Simulation summary

| Formula | Symmetry | Method | Remark | Result |
|---|---|---|---|---|
| crystalline TaTiN$_{2}$ on top of a-Al$_{2}$O$_{3}$, interfacial oxygen 4.5 nm⁻² | - | DFT (r2SCAN) | a learned potential made the glass; this method failed its lab check | effective work function (EWF) 4.914 eV |
| BaPbIn$_{4}$O$_{8}$ | No. 6 | LAK | - | computed electronic band gap 2.6 eV |
| BiPdCl$_{6}$ | No. 12 | r2SCAN+rVV10 | - | E$_{form}$ -0.8 eV per atom |
| Sr$_{6}$N$_{2}$Po$_{3}$ | No. 139 | r2SCAN+rVV10 | - | hull distance 0.0 meV/atom; cohesive energy 3.91 eV per atom; ρ 5.62 g/cc; ΔE$_{f}$ with SOC -1.252 eV per atom |